Computed values

Zn₂Fe₃(SeO₄)₆ (P-1) / r2SCAN+U / shear modulus: 14 GPa / Young's modulus: 36 GPa
YSi (Pnma) / r²SCAN / states at the Fermi level per eV per atom of its element (Y 4d): 0.68 / states at the Fermi level per eV per atom of its element (Si 3p): 0.15
ErTmO₂(CN₂) (P3m1) / r²SCAN / nearest neighbours (C–N): 1.23 Å / nearest neighbours (Tm–O): 2.18 Å / nearest neighbours (Er–O): 2.19 Å
Te₄As₃PCl₄ (P3m1) / PET-MAD-S 1.6+D3(BJ) (machine-learned potential) / volume: 26.3 Å³/atom
ZnCoP₂O₇ (C2) / HSE / sizes of the largest moments within atomic spheres (Co): 2.64 μB
HfTa₃C₄ (Pm-3m) / a learned potential, quasi-harmonic to first order, on a structure that the potential relaxed and DFT didn't / thermal expansion along c at 300 K by a learned potential: 5.5 10⁻⁶/K
PdCuTe₂Se₂ (P2/m), superlattice with a 3 + 3 repeat / GGA-PBEsol / formation energy: -0.18 eV/atom
PdGa₅ (I4/mcm), (101) surface plane, terminated by Ga over Pd and, on the other side, terminated by 3 Ga over Ga / r²SCAN / mean surface energy: 0.82 J/m² / mean tensile surface stress averaged over directions: 0.6 N/m